First-principles data

With DFT (r2SCAN), we obtain for TiCrRuAl in No. 216 a volume of the conventional unit cell (Z = 4) of 227.0 Å³.
Calculations on Co3PtH2 in No. 166 with DFT (r2SCAN) yield a cell volume (hexagonal axes) of 155.9 Å³ and a number of atoms in the cell of 18.
With r²SCAN+rVV10, we obtain for FrZnBr3 in C2/m a unit cell volume of 706.8 Å³ and a number of formula units Z of 4.
With DFT (r2SCAN), we obtain for K2TeBr4I2 in No. 87 a unit cell volume (Z = 2) of 673.4 Å³.